DFT results

According to r²SCAN, NbFe2B4 [#71] has an absorption of a small sphere in water (400 to 700 nm) of 13 μm²/μm³ and an absorption of a small sphere in water (700 to 1350 nm) of 4.9 μm²/μm³.

According to r²SCAN, ScPd7Sb2 [#139] has an absorption of a small sphere in water (400 to 700 nm) of 14 μm²/μm³ and an absorption of a small sphere in water (700 to 1350 nm) of 4.6 μm²/μm³.

According to r²SCAN, BaNiRhSb2 [#119] has an absorption of a small sphere in water (400 to 700 nm) of 25 μm²/μm³ and an absorption of a small sphere in water (700 to 1350 nm) of 8.8 μm²/μm³.

According to r²SCAN, Ag3Au3Al2 [#189] has an absorption of a small sphere in water (400 to 700 nm) of 15 μm²/μm³ and an absorption of a small sphere in water (700 to 1350 nm) of 4.1 μm²/μm³.

According to r²SCAN, SrZn2In3 [#12] has an absorption of a small sphere in water (400 to 700 nm) of 12 μm²/μm³ and an absorption of a small sphere in water (700 to 1350 nm) of 3.2 μm²/μm³.

At the r²SCAN level, ordered Hf2Ge0.5Si0.5 [#97] shows an absorption of a small sphere in water (400 to 700 nm) of 13 μm²/μm³ and an absorption of a small sphere in water (700 to 1350 nm) of 5.4 μm²/μm³.

According to r²SCAN, Ti2RuRh [#225] has an absorption of a small sphere in water (400 to 700 nm) of 7.9 μm²/μm³ and an absorption of a small sphere in water (700 to 1350 nm) of 5.6 μm²/μm³.

According to r²SCAN, NiSn [Pbam] has an absorption of a small sphere in water (400 to 700 nm) of 17 μm²/μm³ and an absorption of a small sphere in water (700 to 1350 nm) of 5.8 μm²/μm³.

At the r²SCAN level, CaPt4Al6 [P-6m2] shows an absorption of a small sphere in water (400 to 700 nm) of 24 μm²/μm³ and an absorption of a small sphere in water (700 to 1350 nm) of 3.4 μm²/μm³.

According to r²SCAN, BaPd2In2 [#129] has an absorption of a small sphere in water (400 to 700 nm) of 34 μm²/μm³ and an absorption of a small sphere in water (700 to 1350 nm) of 4.6 μm²/μm³.

According to r²SCAN, Au5CdAl2 [#71] has an absorption of a small sphere in water (400 to 700 nm) of 18 μm²/μm³ and an absorption of a small sphere in water (700 to 1350 nm) of 2.8 μm²/μm³.

At the r²SCAN level, Sc4Ru5In [P4/mmm] shows an absorption of a small sphere in water (400 to 700 nm) of 16 μm²/μm³ and an absorption of a small sphere in water (700 to 1350 nm) of 8.2 μm²/μm³.

At the r2SCAN+rVV10 level, CaSn2As2 [#166] shows an absorption of a small sphere in water (400 to 700 nm) of 5.8 μm²/μm³ and an absorption of a small sphere in water (700 to 1350 nm) of 2.3 μm²/μm³.

At the r²SCAN level, MgHf [#164] shows an absorption of a small sphere in water (400 to 700 nm) of 14 μm²/μm³ and an absorption of a small sphere in water (700 to 1350 nm) of 4.4 μm²/μm³.

At the r²SCAN level, Mg2IrB6 [#55] shows an absorption of a small sphere in water (400 to 700 nm) of 8.3 μm²/μm³ and an absorption of a small sphere in water (700 to 1350 nm) of 1.8 μm²/μm³.

According to r²SCAN, Sc2SnP [#63] has an absorption of a small sphere in water (400 to 700 nm) of 12 μm²/μm³ and an absorption of a small sphere in water (700 to 1350 nm) of 6.2 μm²/μm³.